Simulation summary

Crystal  Space group  Functional  Hole Fröhlich mass [mₑ]  Electron Fröhlich mass [mₑ]
scheelite-type HfGeO4  -  r²SCAN  4.0  0.91
Mg(HSeO3)2  P2_1/c, No. 14  r²SCAN  8.1  1.9